First-principles data

## BiS (No. 164), +3.6% shear strain between [1-100] and [0001]
DFT-LDA results
energy relative to the unstrained cell: 3.707 meV/atom
shear stress: 1.296 GPa

## rhombohedral LaAlO3, +3% shear strain between [0001] and [11-20]
PET-OMat-S (machine-learned potential) results
energy relative to the unstrained cell: 2.211 meV/atom
shear stress: 2.589 GPa

## Ag2CuAl4 (No. 160), -2% biaxial strain in the (0001) plane
HSE06 hybrid DFT results
energy relative to the unstrained cell: 7.716 meV/atom
mean in-plane stress, positive in tension: -3.908 GPa

## Y2S3 (No. 70), -1% biaxial strain in the (001) plane
CHGNet 0.3.0 (machine-learned potential) results
energy relative to the unstrained cell: 0.814 meV/atom
mean in-plane stress, positive in tension: -0.505 GPa

## Cs2TlVSe4 (No. 121), -2.25% uniaxial strain along [110], other dimensions held
DFT (PBEsol) results
energy relative to the unstrained cell: 1.206 meV/atom
uniaxial stress, positive in tension: -0.515 GPa

## ilmenite MgTiO3, -4.5% uniaxial strain along [0001], other dimensions held
vdW-DF-cx results
energy relative to the unstrained cell: 17.94 meV/atom
uniaxial stress, positive in tension: -12.37 GPa

## Cu2GaBS4 (No. 82), +3% uniaxial strain along [100]
r2SCAN meta-GGA results
energy relative to the unstrained cell: 4.119 meV/atom
uniaxial stress, positive in tension: 2.748 GPa

## Ba2SnGeO6 (No. 123), -1.2% biaxial strain in the (001) plane
DFT (PBEsol) results
energy relative to the unstrained cell: 3.981 meV/atom
mean in-plane stress, positive in tension: -4.023 GPa
density of states within about 0.2 eV of the Fermi level: 0.072 states/eV per atom

## Co3PtNi2 (P2/m), +2.25% uniaxial strain along [010]
EAM (force field) results
energy relative to the unstrained cell: 2.627 meV/atom
uniaxial stress, positive in tension: 3.134 GPa

## BaTi2AlO6 (Cm), -2% uniaxial strain along [001]
MACE-MPA-0 (machine-learned potential) results
energy relative to the unstrained cell: 3.918 meV/atom
uniaxial stress, positive in tension: -5.544 GPa

## Pb2ZrTiO6 (Cm), -3% biaxial strain in the (010) plane
DFT-LDA results
energy relative to the unstrained cell: 19.46 meV/atom
mean in-plane stress, positive in tension: -7.949 GPa

## Sc2AlN3 (No. 139), +2% biaxial strain in the (001) plane, other dimensions held
TM results
energy relative to the unstrained cell: 11.48 meV/atom
mean in-plane stress, positive in tension: 8.882 GPa

## Ga2S3 (Imm2), +1% biaxial strain in the (001) plane
r2SCAN meta-GGA results
energy relative to the unstrained cell: 0.949 meV/atom
mean in-plane stress, positive in tension: 0.810 GPa

## Ti5Ru3 (No. 123), +1.6% biaxial strain in the (100) plane
PET-OMat-S (machine-learned potential) results
energy relative to the unstrained cell: 8.097 meV/atom
mean in-plane stress, positive in tension: 5.230 GPa

## L10 VPt, +4.5% biaxial strain in the (100) plane
PET-OMat-S (machine-learned potential) results
energy relative to the unstrained cell: 85.70 meV/atom
mean in-plane stress, positive in tension: 19.79 GPa

## CSe2 (No. 136), +1.5% shear strain between [110] and [001]
MACE-MPA-0+D3(BJ) (machine-learned potential) results
energy relative to the unstrained cell: 0.058 meV/atom
shear stress: 0.044 GPa